- SrPt₃Al₂ (space group No. 191): PBEsol cell volume 107.7 Å³, number of formula units Z 1
- TlAlSSe (space group P4/mmm): PET-OMat-S (machine-learned potential) volume of the conventional unit cell 93.51 Å³, number of formula units Z 1